Calculated properties

Crystal, Space group, Case, Method, Remark, Highest charge state in which the defect is stable [e]
ZnTe, F-43m, N on Te's site next to N on Te's site, HSE06, the host may rearrange around N_Te–N_Te(+2); shallow levels aren't counted, 2
monoclinic ZrO2, -, chlorine atom occupying an oxygen lattice site, HSE06, the host may rearrange around Cl_O(+3); shallow levels aren't counted, 3
wurtzite GaN, -, pair made of a phosphorus atom occupying a nitrogen lattice site and a calcium atom occupying a gallium lattice site, HSE06, Ca_Ga–P_N(+5) can rearrange into a lower defect; Ca_Ga–P_N(+5) may not be converged; Ca_Ga–P_N can rearrange into a lower defect; shallow levels aren't counted, 5
monoclinic HfO2, -, pair made of an interstitial lithium atom and an yttrium atom occupying a hafnium lattice site, HSE06, shallow levels aren't counted, 1